formula & symmetry & functional & remark & result \\
\hline
BiIrMg & F$\bar{4}$3m & r²SCAN & - & volume of the unit cell (Z = 4) 261.6 Å³; volume per atom 21.80 Å³ \\
AgPd3F9 & C2/c & r²SCAN & - & volume of the unit cell 803.9 Å³; number of atoms in the cell 52 \\
Bi$_3$AlSc$_2$ & P$\bar{6}$m2 & MACE-MPA-0 (machine-learned potential) & - & volume of the unit cell (6 atoms) 167.4 Å³; volume per atom 27.89 Å³ \\
Pt$_3$PdZr$_2$Mg$_2$ & Imm2 & PBEsol & - & volume of the unit cell (Z = 4) 561.2 Å³; volume per atom 17.54 Å³ \\
SnScSbS$_5$ & P2$_1$/m & r2SCAN+rVV10 & - & volume of the unit cell 376.5 Å³; number of atoms in the cell 16 \\
Ca2Al3 & Cmcm & r2SCAN+rVV10 & - & volume of the unit cell 486.0 Å³; number of atoms in the cell 20; volume per atom 24.30 Å³ \\
TiS$_2$ & P$\bar{3}$m1 & PBE+D3(BJ) & - & volume of the unit cell 53.88 Å³; number of formula units Z 1 \\
Al$_3$Cu$_7$Mg$_6$Si$_2$ & C2/m & r²SCAN & - & volume of the unit cell (36 atoms) 532.1 Å³ \\
Au4CuSi & P4/mmm & AM05 & - & volume of the unit cell (Z = 1) 103.2 Å³ \\
AlIr$_2$Sr$_2$Si & P4mm & LAK & - & volume of the unit cell 143.4 Å³; number of formula units Z 1; volume per atom 23.89 Å³ \\
NiIrSi$_2$ & Pmn2$_1$ & SevenNet-0 (machine-learned potential) & doubtful: it relaxed to a cell whose proportions differ from the given one's by over 8% & volume of the unit cell 107.2 Å³; number of atoms in the cell 8 \\
CuAg$_2$GeSe$_4$ & I$\bar{4}$ & r²SCAN & - & volume of the unit cell 383.8 Å³; number of formula units Z 2 \\